First-principles data

Task: estimate the r2SCAN+rVV10 with HSE06 band edges result for As on Se's site in cristobalite-like GeSe2 (space group I-42d).
Answer: luminescence band width at 300 K for capture of a hole by the defect with charge -1 0.27 eV

Q: What does r2SCAN with HSE06 band edges give for the point defect Sᵢ in AgCu₂PS₄ (space group Pmn2₁, orthorhombic)?
A: The luminescence band width at 300 K for capture of a hole by the defect with charge -2 is 0.25 eV.

Q: What does r2SCAN+rVV10 with HSE06 band edges give for the point defect Teᵢ in ordered Mg₀.₅Cd₀.₅Te (space group Pmc2₁, orthorhombic) (remark: further charges may be stable)?
A: The PL FWHM (300 K, electron capture, initial charge +1) is 0.28 eV.

Q: What does r2SCAN with HSE06 band edges give for F on O's site in scheelite-type KTcO4 (space group I41/a)?
A: The luminescence band width at 300 K for capture of a hole by the defect with charge 0 is 0.61 eV.

Q: What does r2SCAN with HSE06 band edges give for the point defect V_O in ordered Ba₀.₇₅Sr₀.₂₅O (space group Cmmm, orthorhombic) (Wyckoff position 4i (0, 0.26, 0)) (remark: further charges may be stable)?
A: The luminescence band width at 300 K for capture of a hole by the defect with charge +1 is 0.46 eV.

Task: estimate the r2SCAN with HSE06 band edges result for the point defect Li_Mg in post-perovskite magnesium metagermanate (space group Cmcm, orthorhombic) (remark: further charges may be stable).
Answer: PL FWHM (300 K, electron capture, initial charge 0) 0.80 eV

Q: What does r2SCAN+rVV10 with HSE06 band edges give for the point defect V_Si in CsSmSiS₄ (space group P2₁2₁2₁, orthorhombic)?
A: The luminescence band width at 300 K for capture of a hole by the defect with charge -2 is 0.42 eV.

Task: estimate the DFT-HSE06 result for the point defect As_Ga in ordered GaSb₀.₁₂₅As₀.₈₇₅ (space group F4̄3m, cubic) (Wyckoff position 16e at (0.13, 0.13, 0.13)) (remark: further charges may be stable).
Answer: PL FWHM (300 K, electron capture, initial charge +2) 0.24 eV

Q: What does r2SCAN+rVV10 with HSE06 band edges give for the point defect V_Th in K₂ThSeS₂ (space group C2/m, monoclinic) (remark: further charges may be stable)?
A: The PL FWHM (300 K, electron capture, initial charge -3) is 0.46 eV.

Q: What does r2SCAN with HSE06 band edges give for C on O's site in Li3NbO4 (space group P2/c) (site 4g at 0.27 0.39 0.5) (remark: further charges may be stable)?
A: The luminescence band width at 300 K for capture of a hole by the defect with charge -2 is 0.68 eV.

Q: What does r2SCAN+rVV10 with HSE06 band edges give for K on Ba's site in BaPtCl6 (space group C2/c) (remark: further charges may be stable)?
A: The PL FWHM (300 K, electron capture, initial charge 0) is 0.47 eV.

Q: What does r2SCAN with HSE06 band edges give for the point defect Hᵢ in stannite CuZn₂InSe₄ (remark: further charges may be stable)?
A: The luminescence band width at 300 K for capture of a hole by the defect with charge -1 is 0.43 eV.

Task: estimate the r2SCAN with HSE06 band edges result for the point defect Nb_Lu in lutetium niobate (space group P2/c, monoclinic).
Answer: luminescence band width at 300 K for capture of a hole by the defect with charge +1 0.58 eV

Q: What does r2SCAN with HSE06 band edges give for the point defect V_O in scheelite zirconium germanate (remark: further charges may be stable)?
A: The luminescence band width at 300 K for capture of a hole by the defect with charge +1 is 0.87 eV.

Task: estimate the r2SCAN with HSE06 band edges result for the point defect Sn_In in ordered CuIn₀.₅Ga₀.₅S₂ (space group I4̄, tetragonal).
Answer: luminescence band width at 300 K for capture of a hole by the defect with charge 0 0.37 eV

Q: What does r2SCAN+rVV10 with HSE06 band edges give for a substitutional vanadium impurity at the Ge site in TlLaGeSe₄ (space group Pbca, orthorhombic)?
A: The PL FWHM (300 K, electron capture, initial charge +1) is 0.31 eV.